First-principles data

ZrInSe₂ in #164 was studied in r²SCAN+rVV10, where its (ρλ)_max (worst transport axis) equals 38.7 ×10⁻¹⁶ Ω m². Within r2SCAN, Sn₂PtSr in #71 is found to have a (ρλ)_max (worst transport axis) of 57.8 ×10⁻¹⁶ Ω m². Within r2SCAN, RhRuCa₂Ge₂ in #115 is found to have a (ρλ)_max (worst transport axis) of 40.0 ×10⁻¹⁶ Ω m². RhPrGe₃ in #107 was studied in r2SCAN, where its (ρλ)_max (worst transport axis) equals 20.9 ×10⁻¹⁶ Ω m². Ni₃CoSi₂ in #72 was studied in r2SCAN, where its (ρλ)_max (worst transport axis) equals 15.8 ×10⁻¹⁶ Ω m². In₂Rh₂Ba in #12 was studied in r2SCAN, where its (ρλ)_max (worst transport axis) equals 44.1 ×10⁻¹⁶ Ω m². Within r2SCAN, Zn₉Ni₂Ba in #141 is found to have a (ρλ)_max (worst transport axis) of 18.8 ×10⁻¹⁶ Ω m². Within r2SCAN, GaPtNiTi in #119 is found to have a (ρλ)_max (worst transport axis) of 78.6 ×10⁻¹⁶ Ω m² and a transport spin polarization Pt of -6 %.